crystal; symmetry; system; experimental value; theory; remark; result
rhombohedral AlO6SbZn2; R3, no. 146; -; -; PBEsol; -; elastic Debye temperature 607.6 K
MnVSe3F; C2/m; -; -; r²SCAN+rVV10; -; volume 19 Å³ per atom
monoclinic Ba2Se4Si; P21/m, no. 11; point defect Si_Se, reduced coordinates (0.59, 0.25, 0.36), position 2e; -; r²SCAN+rVV10 with HSE06 band edges; -; "zero phonon line (hole capture at charge -1) 1.85 eV; relaxation energy (hole capture at charge -1) 0.45 eV; mean phonon energy (hole capture at charge -1) 28 meV; lower bound on the Huang Rhys factor (hole capture at charge -1) 16.0; classical barrier to nonradiative capture (hole capture at charge -1) 1.11 eV; emission peak if radiative (hole capture at charge -1) 1.40 eV"
triclinic N2OSrW; P1, no. 1; n-type conduction; -; HSE06 + spin-orbit coupling; -; "Seebeck coefficient at 900 K (doping 1e+18 per cm³) -653 μV/K; Seebeck coefficient at 900 K (doping 1e+19 per cm³) -456 μV/K; Seebeck coefficient at 900 K (doping 1e+20 per cm³) -260 μV/K; Seebeck coefficient at 900 K (doping 1e+21 per cm³) -77 μV/K"
Pd0.5Pt0.5Si; Pnma, no. 62; random-alloy phase; -; r2SCAN; -; formation energy -0.6 eV per atom
monoclinic CrMn5O8; C2/m, no. 12; T = 600 K; -; r²SCAN+U; -; "lattice thermal conductivity within one 100 nm grain (a) 4.1 W/(m K); lattice thermal conductivity within one 100 nm grain (b) 4.9 W/(m K); lattice thermal conductivity within one 100 nm grain (c) 5.1 W/(m K)"
WC contact to Si (111); -; -; -; r²SCAN with HSE06 band edges; this method failed its lab check; "electron barrier 0.75 eV; hole barrier 0.37 eV"
Ni4AuIn; F-43m; -; -; r2SCAN; -; "electrons per atom (filled shells, Ni 3d) 8.9; band centre from the Fermi level (filled shells, Ni 3d) -1.77 eV; electrons per atom (filled shells, Au 5d) 9.6; band centre from the Fermi level (filled shells, Au 5d) -5.05 eV; electrons per atom (filled shells, In 5s) 1.2; band centre from the Fermi level (filled shells, In 5s) -7.13 eV"
monoclinic MnN2O2; P21/m, no. 11; -; -; r²SCAN+rVV10; -; "hole mass (along b) 3.9 m_e; hole mass (along a) 16 m_e"
pentahydroborite (CaB2O(OH)6·2H2O); -; (100) face, terminated by half a layer of H over O, H, half a layer of H and H, from the bulk band edges; -; HSE06; -; surface electron affinity 0.4 eV
SiO2; R-3; -; SiO2 (amorphous): static permittivity = 3.9 (298 K); r2SCAN; -; static dielectric constant 3
rhombohedral scandium carbodiimide; R-3c, no. 167; point defect V_Sc; -; r²SCAN with HSE06 band edges; -; "unpaired electrons (charge -1) 0.00; unpaired electrons (charge -2) 1; unpaired electrons (charge -3) 0.00"
hexagonal Mg2O8Ti3; P63mc, no. 186; -; -; r²SCANh; -; "electronic permittivity 4.32; lowest optical vibration at Γ -81 cm⁻¹; highest vibration at Γ, with the longitudinal shift 788 cm⁻¹"
monoclinic ordered Ba0.5Sr0.5As3; Cm, no. 8; hole transport; -; HSE06 + spin-orbit coupling; -; "Seebeck coefficient at 600 K (doping 1e+18 per cm³) 15 μV/K; Seebeck coefficient at 600 K (doping 1e+19 per cm³) 54 μV/K; Seebeck coefficient at 600 K (doping 1e+20 per cm³) 128 μV/K"
rhombohedral MoV6; R-3, no. 148; -; -; r2SCAN; -; bulk modulus 205 GPa
trigonal CrIrO6Sr; P312, no. 149; -; -; r²SCAN shifted to the HSE06 gap; -; "refractive index at long wavelengths 2.86; electronic permittivity 8.15; refractive index at 589 nm 2.86; birefringence at long wavelengths 1.202; birefringence at 589 nm 1.292; onset of direct absorption at 1 per μm 1.74 eV"